Computed values

BAl3PSb3 [R3m]
functional: r²SCAN
remark: without LO-TO splitting
highest Γ-point phonon frequency: 591 cm-1

Mg2RuAl [P63/mmc]
functional: PET-OMAD-S (machine-learned potential)
remark: without LO-TO splitting
highest Γ-point phonon frequency: 357 cm-1

BaHfTa2O8 [P-3m1]
functional: vdW-DF-C09
remark: without LO-TO splitting
highest Γ-point phonon frequency: 982 cm-1

RbMo(SO4)2 [P-3]
functional: r2SCAN+U
remark: without LO-TO splitting
highest Γ-point phonon frequency: 1283 cm-1

ordered Cd0.5Hg0.5Se0.25S0.75 [C2]
functional: Stillinger-Weber (force field)
remark: without LO-TO splitting
highest Γ-point phonon frequency: 361 cm-1

Ga3AlP4 [P-43m]
functional: r²SCAN
remark: without LO-TO splitting
highest Γ-point phonon frequency: 434 cm-1

MgGa2Te2Se2 [C2]
functional: r2SCAN+rVV10
remark: without LO-TO splitting
highest Γ-point phonon frequency: 274 cm-1

SiSbSe3 [R-3]
functional: optB88-vdW
remark: without LO-TO splitting
highest Γ-point phonon frequency: 528 cm-1